Simulation summary

Within r2SCAN with HSE06 band edges, Si vacancy in gamma-Si3N4 [Fd-3m] (site 16d at 0.5 0.5 0.5, in the growth that favours it most) is found to have a defect formation energy at the valence band maximum (q = +3) of 6.26 eV.
Within r2SCAN with HSE06 band edges, a promethium-for-magnesium substitution in orthorhombic MgHf2O5 [Cmcm, orthorhombic] (in the growth environment that most promotes this defect) is found to have a defect formation energy at the valence band maximum (q = +1) of -3.65 eV, a defect formation energy at the valence band maximum (q = -1) of 7.49 eV, a defect formation energy at the valence band maximum (q = -2) of 13.31 eV and a defect formation energy at the valence band maximum (q = -3) of 19.53 eV.
Within r2SCAN with HSE06 band edges, a magnesium monovacancy in spinel magnesium orthogermanate (in the growth environment that most promotes this defect) (remark: further charges may be stable) is found to have a defect formation energy at the valence band maximum (q = -1) of 5.60 eV and a defect formation energy at the valence band maximum (q = -2) of 8.10 eV.
Within r2SCAN+rVV10 with HSE06 band edges, a bromine monovacancy in tetragonal thorium nitride bromide [P4/nmm, tetragonal] (in the growth environment that most promotes this defect) (remark: further charges may be stable) is found to have a defect formation energy at the valence band maximum (q = +1) of -1.94 eV, a defect formation energy at the valence band maximum (q = 0) of 0.82 eV and a defect formation energy at the valence band maximum (q = -1) of 4.30 eV.
Al on Sn's site in Ba6SnNb4O18 [R-3m] (in the growth that favours it most) was studied in r2SCAN with HSE06 band edges (remark: further charges may be stable), where its defect formation energy at the valence band maximum (q = +1) equals 0.73 eV.
Within r2SCAN with HSE06 band edges, a fluorine-for-oxygen substitution in triclinic Ag2CuAsO4 [P1, triclinic] (1a site (0.09, 0.26, 0.26), most favorable growth conditions for the defect) is found to have a defect formation energy at the valence band maximum (q = +1) of 0.19 eV and a defect formation energy at the valence band maximum (q = -1) of 1.90 eV.
Within r2SCAN with HSE06 band edges, a chromium-for-tin substitution in triclinic In4Sn3O12 [P1, triclinic] (1a site (0.4, 0.69, 0.86), most favorable growth conditions for the defect) is found to have a defect formation energy at the valence band maximum (q = +2) of -2.62 eV and a defect formation energy at the valence band maximum (q = -1) of 3.02 eV.
A silicon-for-gallium substitution in tetragonal ordered Ga0.5Al0.5Sb [I-42d, tetragonal] (in the growth environment that most promotes this defect) was studied in r2SCAN+rVV10 with HSE06 band edges, where its defect formation energy at the valence band maximum (q = +1) equals 0.22 eV, its defect formation energy at the valence band maximum (q = 0) equals 1.61 eV, its defect formation energy at the valence band maximum (q = -1) equals 2.68 eV and its defect formation energy at the valence band maximum (q = -2) equals 4.65 eV.
Sr on Rb's site in RbH2PO3 [P21/c] (site 4e at 0.05 0.02 0.23, in equilibrium with the phases into which the crystal would decompose) was studied in r2SCAN with HSE06 band edges, where its defect formation energy at the valence band maximum (q = +1) equals -3.14 eV and its defect formation energy at the valence band maximum (q = -1) equals 8.74 eV.
Within r2SCAN+rVV10 with HSE06 band edges, a strontium-for-silver substitution in monoclinic Ag2CdGeTe2Se2 [C2, monoclinic] (in the growth environment that most promotes this defect) is found to have a defect formation energy at the valence band maximum (q = +1) of 1.01 eV, a defect formation energy at the valence band maximum (q = 0) of 1.79 eV and a defect formation energy at the valence band maximum (q = -1) of 2.99 eV.
A native tellurium interstitial in cubic ordered Cd0.25Zn0.75Te [P-43m, cubic] (in the growth environment that most promotes this defect) was studied in r2SCAN+rVV10 with HSE06 band edges, where its defect formation energy at the valence band maximum (q = +2) equals 1.64 eV, its defect formation energy at the valence band maximum (q = +1) equals 1.92 eV, its defect formation energy at the valence band maximum (q = 0) equals 2.32 eV, its defect formation energy at the valence band maximum (q = -1) equals 4.52 eV and its defect formation energy at the valence band maximum (q = -2) equals 6.66 eV.
Interstitial Mo in Mg3MoN4 [Pmn21] (in equilibrium with the phases into which the crystal would decompose) was studied in r2SCAN with HSE06 band edges (remark: further charges may be stable), where its defect formation energy at the valence band maximum (q = 0) equals 6.73 eV.